r²SCAN+U gives perovskite MnSmO3 (at T = 600 K) a single-grain lattice thermal conductivity κ_l (a axis, 100 nm grain) of 2.3 W/(m·K), a b-axis lattice thermal conductivity of a single 100 nm grain of 3.4 W/(m·K) and a κ_L along c in a single 100 nm grain of 2.6 W/(m·K).

r²SCAN+rVV10 gives Bi2Zr (space group C2/m) an average Bader volume of Zr of 17.2 Å3 and an average Bader volume of Bi of 32.4 Å3.

DFT-r2SCAN gives FeMo3Ta4 (space group Pmmm) an incompressibility of 227 GPa.

DFT-HSE06 gives a zinc vacancy in kesterite ZnAg2GeSe4 a (0/-) thermodynamic transition level above the valence band edge of 0.34 eV, a (0/-) thermodynamic transition level below the conduction band edge of 0.92 eV, a (-/2-) thermodynamic transition level above the valence band edge of 0.49 eV and a (-/2-) thermodynamic transition level below the conduction band edge of 0.77 eV.

DFT-r2SCAN predicts that IrAlBiO6 (space group P-31c) (at T = 600 K) has a κ_L of 2.4 W/(m·K), a lattice thermal conductivity κ_l in the absence of isotopic disorder of 2.4 W/(m·K), a κ_L at 100 nm grain size of 2.1 W/(m·K), a phonon thermal diffusivity of 0.77 mm²/s, a C_V/V of 3.15 MJ/(m³ K) and a specific-heat-weighted anharmonic phonon linewidth in percent of frequency of 3.4.

r²SCAN with HSE06 band edges gives HfZr on amorphous HfO2 (remark: a learned potential made the glass; doubtful) a Schottky barrier Φ_p of 4.352 eV.

vdW-DF-cx gives SrFe2SiP (space group I4mm) a formation energy per atom of -0.67 eV/atom.

DFT-r2SCAN predicts that YCu5 (space group F-43m) has an Y 4d PDOS at E_F (states/eV/Y atom) of 1.06 and a Cu 3d PDOS at E_F (states/eV/Cu atom) of 0.16.

DFT-HSE06 predicts that ordered Ga0.4Al0.6As (space group R3m) (at p = 4 GPa) has a theoretical smallest valence-to-conduction band gap at the same k-point of 2.315 eV.

r²SCAN+rVV10 predicts that SrCs2GeBr6 (space group Fm-3m) has a hull distance of 47 meV/atom, a cohesion energy of 3.37 eV/atom and a theoretical density of 4.03 g/cc.

DFT-r2SCAN predicts that RhK2H2F8 (space group P21/c) has a magnetic moment at the Rh site of 0.57 Bohr magnetons.

a dielectric-dependent hybrid+SOC gives the interface of Ba0.5Pb0.5Zr0.5Ti0.5O3 with BaTiO3 grown on BaTiO3(001) (remark: this method failed a lab check: barrier for electrons) a CBO (BaTiO3 − Ba0.5Pb0.5Zr0.5Ti0.5O3) of -0.594 eV.